Computed values

Within r2SCAN, monoclinic Sc2NiGa3 in Cm is found to have a CIE 1976 lightness of 75, a color coordinate a* of 2, a yellowness (b*) of -2 and a C* value in CIELAB color space of 3.
tetragonal Hf2TaCo in P4/mmm was studied in r2SCAN, where its CIE 1976 lightness equals 79, its color coordinate a* equals 2, its yellowness (b*) equals 7 and its C* value in CIELAB color space equals 7.